With r2SCAN, we obtain for Sr3FeN3 (Cmcm) (remark: Some of its fitted couplings may be false, so none of these values can be relied on) a Curie–Weiss θ of 29 K.
Calculations on Li3Ca2OsO6 (C2/m) with r2SCAN yield a Curie–Weiss θ of -30 K.
Calculations on HfZrFe (C2/m) with r2SCAN yield a Curie–Weiss θ of 264 K.
With r2SCAN, we obtain for HfTi2Sn (P4/mmm) a Curie–Weiss θ of -127 K, a spin-wave bandwidth of 186 meV and a maximum spin-wave velocity of 54 km/s.